Simulation summary

[DFT (r2SCAN)] RbNaO (No. 129): average Bader volume of Rb = 24.6 Å³, average Bader volume of Na = 8.2 Å³, average Bader volume of O = 20.5 Å³
[r2SCAN+rVV10] titanium disulphide (No. 166): average Bader volume of Ti = 8.6 Å³, average Bader volume of S = 25.6 Å³
[DFT (r2SCAN)] PdRhIrS4 (No. 74): average Bader volume of Pd = 20.1 Å³, average Bader volume of Rh = 13.9 Å³, average Bader volume of Ir = 15.3 Å³, average Bader volume of S = 18.2 Å³
[DFT (r2SCAN)] KAc(SeO3)2 (No. 148): average Bader volume of K = 19.4 Å³, average Bader volume of Ac = 23.5 Å³, average Bader volume of Se = 15.8 Å³, average Bader volume of O = 18.1 Å³
[DFT (r2SCAN)] MgGa2F6 (No. 15): average Bader volume of Mg = 4.6 Å³, average Bader volume of Ga = 12.5 Å³, average Bader volume of F = 14.2 Å³
[r2SCAN+rVV10] beta-dialuminum tritelluride: average Bader volume of Al = 8.4 Å³, average Bader volume of Te = 49.8 Å³
[DFT (r2SCAN)] Sc2Ru3Ga2 (C2/m): average Bader volume of Sc = 10.1 Å³, average Bader volume of Ru = 20.4 Å³, average Bader volume of Ga = 14.0 Å³
[DFT (r2SCAN)] RhIrO4 (Cmmm): average Bader volume of Rh = 11.1 Å³, average Bader volume of Ir = 11.6 Å³, average Bader volume of O = 10.1 Å³
[DFT (r2SCAN)] La3Rh2Ga2 (Pbcm): average Bader volume of La = 23.8 Å³, average Bader volume of Rh = 23.7 Å³, average Bader volume of Ga = 22.9 Å³
[DFT (r2SCAN)] Y3In2Al2 (No. 12): average Bader volume of Y = 18.5 Å³, average Bader volume of In = 35.3 Å³, average Bader volume of Al = 24.6 Å³
[DFT (r2SCAN)] V2WRh5 (Pbam): average Bader volume of V = 9.3 Å³, average Bader volume of W = 14.5 Å³, average Bader volume of Rh = 15.4 Å³
[r2SCAN+U] CuSc2(P2O7)2 (No. 14): average Bader volume of Cu = 13.3 Å³, average Bader volume of Sc = 8.4 Å³, average Bader volume of P = 2.8 Å³, average Bader volume of O = 16.7 Å³
[DFT (r2SCAN)] Pt8Ge (No. 139): average Bader volume of Pt = 15.7 Å³, average Bader volume of Ge = 11.5 Å³
[DFT (r2SCAN)] Sc5Hf5Sn6 (No. 38): average Bader volume of Sc = 12.2 Å³, average Bader volume of Hf = 20.5 Å³, average Bader volume of Sn = 32.0 Å³
[DFT (r2SCAN)] Ba2Mg3H10 (No. 12): average Bader volume of Ba = 25.8 Å³, average Bader volume of Mg = 5.8 Å³, average Bader volume of H = 12.1 Å³
[r2SCAN+rVV10] Rb4NaTl3I8 (No. 166): average Bader volume of Rb = 30.3 Å³, average Bader volume of Na = 11.4 Å³, average Bader volume of Tl = 34.1 Å³, average Bader volume of I = 58.5 Å³
[DFT (r2SCAN)] Zr3Ni3As4 (I-43d): average Bader volume of Zr = 13.5 Å³, average Bader volume of Ni = 13.0 Å³, average Bader volume of As = 20.3 Å³
[DFT (r2SCAN)] Y2MgS4 (No. 36): average Bader volume of Y = 14.5 Å³, average Bader volume of Mg = 5.8 Å³, average Bader volume of S = 29.3 Å³
[DFT (r2SCAN)] LuPdIn (No. 189): average Bader volume of Lu = 15.4 Å³, average Bader volume of Pd = 24.1 Å³, average Bader volume of In = 22.7 Å³
[DFT (r2SCAN)] VIr7 (No. 225): average Bader volume of V = 8.6 Å³, average Bader volume of Ir = 14.8 Å³
[DFT (r2SCAN)] NiRh6Pt (No. 12): average Bader volume of Ni = 10.4 Å³, average Bader volume of Rh = 13.8 Å³, average Bader volume of Pt = 15.6 Å³
[DFT (r2SCAN)] Ni5AgZn6 (No. 65): average Bader volume of Ni = 12.3 Å³, average Bader volume of Ag = 15.9 Å³, average Bader volume of Zn = 11.5 Å³
[DFT (r2SCAN)] La5Ge5Si2 (No. 12): average Bader volume of La = 23.7 Å³, average Bader volume of Ge = 27.8 Å³, average Bader volume of Si = 21.5 Å³
[DFT (r2SCAN)] SrHf(BO3)2 (No. 148): average Bader volume of Sr = 17.1 Å³, average Bader volume of Hf = 9.9 Å³, average Bader volume of B = 1.6 Å³, average Bader volume of O = 15.2 Å³